V2SiO4 (Fd-3m), (110)-oriented surface, outermost layer half a layer of V, subsurface O by r2SCAN+U => local magnetic moment of the topmost V atoms 1.61 μB
C8H7CoN3O2S2 (P-1), (010)-oriented surface, outermost layer H (out of HN), subsurface H, S, half a layer of C, H (out of CH2), CHO (out of C3HO), 2 C (out of C3HO), N, CH (out of CH2), half a layer of C, H, N (out of HN) and CS by r2SCAN+rVV10 => local magnetic moment of the topmost Co atoms 2.38 μB
Mn2As (P4/nmm), (100)-oriented surface, outermost layer Mn2As, subsurface Mn2As by r2SCAN meta-GGA => local magnetic moment of the topmost Mn atoms 4.10 μB
ZrCr2 (I41/amd), (110)-oriented surface, outermost layer half a layer of Cr, subsurface Zr by r2SCAN meta-GGA => local magnetic moment of the topmost Cr atoms 3.40 μB
YCo4B4 (P42/nmc), (101)-oriented surface, outermost layer half a layer of Y2B2, subsurface Co, Co2B3, Co, Co, Co2B3, Co, Y2B2 and Co by r2SCAN meta-GGA => local magnetic moment of the topmost Co atoms 0.93 μB
C10H12MnN2O6 (C2/c), (100)-oriented surface, outermost layer half a layer of H, subsurface H by r2SCAN+rVV10 => local magnetic moment of the topmost Mn atoms 4.22 μB
Ruddlesden–Popper La4Co3O10 (P21/c), (100) surface, ending in O over La by r2SCAN meta-GGA => local magnetic moment of the topmost Co atoms 2.10 μB
LaCo2Ge2 (I4/mmm), (101)-oriented surface, outermost layer Ge, subsurface Co by r2SCAN meta-GGA => local magnetic moment of the topmost Co atoms 1.27 μB
Co4Pt (I4/m), (110)-oriented surface, outermost layer Co, subsurface Co and Pt by r2SCAN meta-GGA => local magnetic moment of the topmost Co atoms 2.17 μB, local magnetic moment of the topmost Pt atoms 0.40 μB
Lu2Cu(SO4)2(TeO3)2 (P-1), (01-1)-oriented surface, outermost layer O, subsurface O, half a layer of S, O, O and Lu by r2SCAN meta-GGA => local magnetic moment of the topmost Cu atoms 0.67 μB
GdZnGa (P63/mmc), (10-10)-oriented surface, outermost layer ZnGa, subsurface 2 Gd by r2SCAN meta-GGA => local magnetic moment of the topmost Gd atoms 7.28 μB
AgPdF6 (P-1), (001)-oriented surface, outermost layer half a layer of Ag, subsurface 3 F by r2SCAN meta-GGA => local magnetic moment of the topmost Ag atoms 0.52 μB
Ce4NS3Cl3 (Cmc21), (010)-oriented surface, outermost layer S, subsurface 2 Cl by r2SCAN meta-GGA => local magnetic moment of the topmost Ce atoms 0.94 μB
EuAu2Si2 (I4/mmm), (103)-oriented surface, outermost layer Au, subsurface Si by r2SCAN meta-GGA => local magnetic moment of the topmost Eu atoms 6.79 μB